First-principles data

Task: estimate the r²SCAN result for Ba5Ga2In3Sn (#187).
Answer: unit cell volume 377.7 Å³, number of formula units Z 1 and volume per atom 34.34 Å³

Task: estimate the r2SCAN+rVV10 result for H8Mg5O9 (#164).
Answer: unit cell volume (22 atoms) 176.4 Å³ and volume per atom 8.020 Å³

Q: What does r²SCAN give for Ag3Al3Os2 (#123)?
A: The unit cell volume is 120.7 Å³, the number of atoms in the cell is 8 and the volume per atom is 15.09 Å³.

Q: What does r²SCAN give for Al2Y3Zn4 (#12)?
A: The unit cell volume is 367.4 Å³ and the number of formula units Z is 2.

Q: What does GGA-PBEsol give for Co6Al5Si (Cmmm)?
A: The unit cell volume is 265.9 Å³ and the number of formula units Z is 2.

Task: estimate the DFT-LDA result for BiSbSe3 (#12).
Answer: unit cell volume (20 atoms) 537.9 Å³

Task: estimate the DFT-LDA result for Hg2Mg3S6Zn (#156).
Answer: unit cell volume (Z = 1) 268.1 Å³

Task: estimate the r²SCAN result for FNdTe (#129).
Answer: unit cell volume 134.7 Å³, number of atoms in the cell 6 and volume per atom 22.45 Å³

Q: What does GGA-PBE give for AsGaInN (#160)?
A: The unit cell volume (hexagonal axes) is 236.2 Å³ and the number of formula units Z is 3.

Task: estimate the r2SCAN+rVV10 result for Mg3S5Se2Zn4 (#160).
Answer: unit cell volume (hexagonal axes, 42 atoms) 905.1 Å³

Q: What does r²SCAN give for LiO9W3 (#164)?
A: The unit cell volume is 166.5 Å³, the number of formula units Z is 1 and the volume per atom is 12.81 Å³.

Task: estimate the r²SCAN result for CdCu2S3SeSn (#8).
Answer: unit cell volume (16 atoms) 351.8 Å³ and volume per atom 21.99 Å³

Q: What does SevenNet-0 (machine-learned potential) give for HgMg3S2Se2 (#160)?
A: The unit cell volume (hexagonal axes, 24 atoms) is 624.6 Å³.

Q: What does mBEEF give for CoMn (#51)?
A: The unit cell volume (4 atoms) is 39.47 Å³.

Q: What does r²SCAN give for HfMo3N6Nb2 (#149)?
A: The unit cell volume (Z = 1) is 126.7 Å³ and the volume per atom is 10.55 Å³.

Q: What does r²SCAN give for ZrCo2NiB2 (Cmmm)?
A: The unit cell volume (12 atoms) is 122.8 Å³ and the volume per atom is 10.23 Å³.